DFT results

| formula | space group | theory | result |
|---|---|---|---|
| MgAg₆Au | P4/mmm | r2SCAN meta-GGA | interband ε2 (3 eV) 3.4; interband ε2 (5 eV) 3.9 |
| ScTaP₂ | R3m | r2SCAN meta-GGA | states at the Fermi level 0.031 per eV per atom |